| Compound | Symmetry | Theory | Remark | Result |
|---|---|---|---|---|
| CsCl-type VRu | - | HSE12 | - | cell volume V (Z = 1) 26.02 Å³ |
| Eu2Nb5O9 | P4/mmm | DFT (r2SCAN) | - | cell volume V (16 atoms) 206.6 Å³ |
| lanthanum aluminum germanide | P4/nmm | WC | - | cell volume V 135.3 Å³; number of formula units Z 2; volume per atom 22.54 Å³ |
| bradleyite (Na3Mg(CO3)(PO4)) | - | DFT (r2SCAN) | - | cell volume V 298.2 Å³; number of atoms in the cell 26 |
| Ga2Al4P3As3 | P3m1 | r²SCAN+D4 | - | cell volume V (Z = 1) 256.9 Å³ |
| thallium gallium telluride | I4/mcm | r²SCAN+rVV10 | - | cell volume V (Z = 4) 489.9 Å³ |
| Cs4YAc3O8 | R-3m | DFT (r2SCAN) | - | cell volume V (hexagonal axes) 1044 Å³; number of atoms in the cell 48; volume per atom 21.74 Å³ |
| zircon-type scandium vanadate | - | DFT (PBEsol) | - | cell volume V (Z = 4) 278.7 Å³ |
| InCuS | R-3m | N12 | - | cell volume V (hexagonal axes, Z = 12) 796.5 Å³ |
| Cu6TiWSe8 | F-43m | DFT (PBEsol) | - | cell volume V 1357 Å³; number of atoms in the cell 64; volume per atom 21.20 Å³ |
| VCo2Pt | P4/mmm | DFT (r2SCAN) | doubtful | cell volume V 49.73 Å³; number of formula units Z 1 |
| W2Rh | Fd-3m | HISS | - | cell volume V (24 atoms) 379.3 Å³ |
| Rb2PdS6 | I4/m | r²SCAN+rVV10 | - | cell volume V (Z = 4) 1038 Å³ |
| Sr(HF)2(HF2)F | P1 | DFT (r2SCAN) | - | cell volume V (Z = 1) 104.2 Å³; volume per atom 11.58 Å³ |
| GdIn | R-3m | DFT (r2SCAN) | - | cell volume V (hexagonal axes) 163.3 Å³; number of atoms in the cell 6; volume per atom 27.21 Å³ |
| Al2BP3 | P3m1 | DFT (r2SCAN) | - | cell volume V 105.4 Å³; number of formula units Z 1 |
| WSSe | P-6m2 | rev-vdW-DF2 | - | cell volume V 115.5 Å³; number of formula units Z 2 |
| CsCl-type nickel monoaluminide | - | DFT (PBEsol) | - | cell volume V 23.46 Å³; number of formula units Z 1; volume per atom 11.73 Å³ |
| Ca4Cd3Ag | Im-3m | HISS | - | cell volume V 454.1 Å³; number of atoms in the cell 16 |
| Rb2CdSnBr6 | P4/mmm | PET-OMat-S (machine-learned potential) | - | cell volume V 377.4 Å³; number of atoms in the cell 10 |
| SnSi5 | Amm2 | DFT (r2SCAN) | - | cell volume V (24 atoms) 534.4 Å³ |
| HfMoN2 | P-6m2 | rev-vdW-DF2 | - | cell volume V (Z = 1) 43.91 Å³ |
| Ba2SrZn | P4/mmm | DFT (r2SCAN) | - | cell volume V (Z = 1) 189.5 Å³ |
| ZnTi2GeS6 | Imma | r²SCAN+rVV10 | - | cell volume V (Z = 8) 1541 Å³; volume per atom 19.26 Å³ |
| Li2FeAlO4 | I-42m | DFT (r2SCAN) | - | cell volume V 166.1 Å³; number of formula units Z 2 |
| V2SiO4 | Fd-3m | hybrid DFT (HSE06) | - | cell volume V (Z = 8) 555.0 Å³; volume per atom 9.910 Å³ |
| Sc6FeAs2 | P-62m | r²SCAN+rVV10 | - | cell volume V 177.9 Å³; number of atoms in the cell 9 |
| FeZn7 | Fm-3m | DFT (r2SCAN) | - | cell volume V (32 atoms) 433.9 Å³ |
| B3 aluminum phosphide | - | DFT (PBE) | - | cell volume V 166.9 Å³; number of formula units Z 4 |
| Ca8Cr3RhV4O24 | P-1 | DFT (r2SCAN) | - | cell volume V 426.4 Å³; number of atoms in the cell 40 |
| FrAlSi2O6 | C2221 | DFT (r2SCAN) | - | cell volume V 676.4 Å³; number of atoms in the cell 40 |
| KAlO2 | Fd-3m | DFT (PBE) | - | cell volume V (32 atoms) 525.1 Å³; volume per atom 16.41 Å³ |